Computed values

compound; symmetry; system; method; remark; result
Na8Ga2O7; P21/c; substitutional cobalt impurity at the gallium site, 4e site (0.19, 0.72, 0.15); r2SCAN with HSE06 band edges; -; "transition level above valence band (+1/0) 1.84 eV; transition level below conduction band (+1/0) 2.14 eV; transition level above valence band (0/-1) 3.43 eV"
kieserite (MgSO4·H2O); -; hydrogen monovacancy; r2SCAN with HSE06 band edges; -; "transition level above valence band (0/-1) 1.80 eV; transition level below conduction band (0/-1) 5.87 eV"
Zn2SiO4-III; Pnma; P on Si's site; HSE06; -; "transition level above valence band (+1/0) 4.58 eV; transition level below conduction band (+1/0) 0.12 eV"
glassy Hf0.3333O0.6667; -; substitutional hydrogen impurity at the oxygen site, averaged over sites; r2SCAN; "the same calculation in HSE06 failed its lab check; a learned potential made the glass"; "transition level above valence band (+1/0) 3.99 eV; transition level above valence band (0/-1) 3.81 eV; transition level above valence band (+1/-1) 3.90 eV"
BaZnF4; Cmc21; S on F's site, site 4a at 0 0.08 0.55; r2SCAN with HSE06 band edges; further charges may be stable; "transition level above valence band (+3/+1) 1.80 eV; transition level below conduction band (+3/+1) 5.34 eV; transition level above valence band (+1/0) 2.21 eV; transition level below conduction band (+1/0) 4.93 eV; transition level above valence band (0/-1) 3.08 eV; transition level below conduction band (0/-1) 4.06 eV"
Cd3BeS4; I-42m; cadmium antisite on the sulfur site; HSE06; -; "transition level above valence band (+2/+1) 1.91 eV; transition level below conduction band (+2/+1) 0.79 eV; transition level above valence band (+1/0) 2.22 eV; transition level below conduction band (+1/0) 0.49 eV"
Y2ZnO4; C2/m; yttrium monovacancy, Wyckoff position 4i (0.11, 0, 0.45); HSE06; -; "transition level above valence band (0/-1) 1.21 eV; transition level below conduction band (0/-1) 3.42 eV; transition level above valence band (-1/-3) 1.83 eV; transition level below conduction band (-1/-3) 2.80 eV"
Y3ScO6; R-3; yttrium antisite on the scandium site, Wyckoff 3b, (x, y, z) = (0, 0, 0.5); r2SCAN with HSE06 band edges; -; "transition level above valence band (0/-1) 5.75 eV; transition level below conduction band (0/-1) 0.47 eV; transition level above valence band (-1/-2) 6.00 eV; transition level below conduction band (-1/-2) 0.21 eV"
BiTeI; P21/m; Sn on Bi's site; HSE06; -; "transition level above valence band (+1/0) 0.56 eV; transition level below conduction band (+1/0) 1.17 eV; transition level above valence band (0/-1) 0.71 eV; transition level below conduction band (0/-1) 1.02 eV"
Cd2ZnTe3; Cc; substitutional samarium impurity at the cadmium site, 4a position with (x, y, z) = (0, 0.08, 0); HSE06; 4f levels left out; "transition level above valence band (+1/0) 1.75 eV; transition level below conduction band (+1/0) 0.01 eV"
MgZnTeSe; R3m; F on Se's site; r2SCAN+rVV10 with HSE06 band edges; further charges may be stable; "transition level above valence band (+1/-1) 1.55 eV; transition level below conduction band (+1/-1) 0.99 eV"
ordered CdSn0.5Ge0.5P2; I-4; substitutional lithium impurity at the cadmium site, multiplicity 2, Wyckoff letter c, fractional position 0, 0.5, 0.25; DD-RSH-CAM; -; "transition level above valence band (0/-1) 0.03 eV; transition level below conduction band (0/-1) 1.40 eV"
α-GeTe; R3m; substitutional lanthanum impurity at the germanium site; DD-RSH-CAM; further charges may be stable; "transition level above valence band (+1/0) 0.56 eV; transition level below conduction band (+1/0) 0.00 eV"
wurtzite BeO; P63mc; Li on Be's site next to a vacancy of O; r2SCAN; -; "transition level above valence band (+1/0) 3.71 eV; transition level above valence band (0/-1) 4.23 eV"
ZnAl2Se4; I-4; substitutional fluorine impurity at the selenium site; r2SCAN with HSE06 band edges; further charges may be stable; "transition level above valence band (+1/-1) 2.42 eV; transition level below conduction band (+1/-1) 0.88 eV"
ordered In0.75Al0.25N; Cm; substitutional carbon impurity at the nitrogen site, 2a position with (x, y, z) = (0.2, 0, 0.22); HSE06; further charges may be stable; "transition level above valence band (+3/-1) 0.95 eV; transition level below conduction band (+3/-1) 0.46 eV"
cubic GaAs; -; substitutional nitrogen impurity at the arsenic site adjacent to a substitutional nitrogen impurity at the arsenic site; r2SCAN; at or just beyond a band edge in HSE06; transition level above valence band (0/-2) 1.20 eV
Ag2MgSnS4; I-4; tin monovacancy; r2SCAN with HSE06 band edges; -; "transition level above valence band (-1/-2) 1.52 eV; transition level below conduction band (-1/-2) 0.41 eV"
AgNb3O8; Ibam; interstitial niobium; HSE06; further charges may be stable; "transition level above valence band (+2/+1) 2.52 eV; transition level below conduction band (+2/+1) 0.51 eV"
Cu6As4S9; P1; interstitial H; HSE06; -; "transition level above valence band (+1/-1) 0.34 eV; transition level below conduction band (+1/-1) 0.77 eV"
ordered Ga0.5Al0.5N; P3m1; nitrogen monovacancy, Wyckoff position 1b at (1/3, 2/3, 0.87); HSE06; further charges may be stable; "transition level above valence band (+3/+1) 0.46 eV; transition level below conduction band (+3/+1) 3.75 eV; transition level above valence band (+1/0) 3.62 eV; transition level below conduction band (+1/0) 0.59 eV; transition level above valence band (0/-1) 3.81 eV; transition level below conduction band (0/-1) 0.40 eV"
Ba3V2O8; R-3m; F on O's site, site 6c at 0 0 0.33; HSE06; -; "transition level above valence band (+1/0) 3.59 eV; transition level below conduction band (+1/0) 1.80 eV"
wurtzite GaN; P63mc; substitutional oxygen impurity at the nitrogen site adjacent to interstitial nitrogen; r2SCAN; the host may rearrange around O_N–N_i(+1); transition level above valence band (+1/0) 0.89 eV
Zn2GeSiP4; I-4; Li on Zn's site, site 2c at 0 0.5 0.25; DD-RSH-CAM; -; "transition level above valence band (0/-1) 0.04 eV; transition level below conduction band (0/-1) 1.92 eV"
rutile SnO2; P42/mnm; substitutional zinc impurity at the tin site; HSE06; the host may rearrange around Zn_Sn(+2); "transition level above valence band (+2/+1) 0.02 eV; transition level below conduction band (+2/+1) 2.83 eV"
delafossite YCuO2; R-3m; Y vacancy; r2SCAN with HSE06 band edges; further charges may be stable; "transition level above valence band (-2/-3) 1.49 eV; transition level below conduction band (-2/-3) 2.43 eV"
theta-Al2O3; -; substitutional beryllium impurity at the aluminum site, Wyckoff position 4i (0.09, 0, 0.3); HSE06; further charges may be stable; "transition level above valence band (0/-1) 1.13 eV; transition level below conduction band (0/-1) 5.45 eV"
K2SrP4O12; I-4; substitutional fluorine impurity at the oxygen site, 8g (0.11, 0.69, 0.04); r2SCAN with HSE06 band edges; -; "transition level above valence band (+1/-1) 4.94 eV; transition level below conduction band (+1/-1) 2.70 eV"
KCuS; Pnma; sulfur monovacancy; DD-RSH-CAM; further charges may be stable; "transition level above valence band (+1/0) 1.74 eV; transition level below conduction band (+1/0) 2.91 eV"
hexagonal La2O3; P-3m1; substitutional nitrogen impurity at the oxygen site adjacent to a lanthanum monovacancy; r2SCAN; -; "transition level above valence band (+2/+1) 1.60 eV; transition level above valence band (-3/-4) 2.30 eV"
AgCuZnSnSe4; I-4; substitutional nickel impurity at the tin site; HSE06; -; "transition level above valence band (-1/-2) 0.62 eV; transition level below conduction band (-1/-2) 0.17 eV"
ordered Hf0.5Zr0.5O2; Pc; substitutional gallium impurity at the hafnium site adjacent to a substitutional tungsten impurity at the hafnium site, compositionally ordered alloy; PBE0; a level of Ga_Hf–W_Hf may be missing; "transition level above valence band (+2/+1) 0.94 eV; transition level above valence band (+1/0) 3.71 eV; transition level above valence band (0/-1) 4.19 eV; transition level above valence band (-1/-2) 5.18 eV"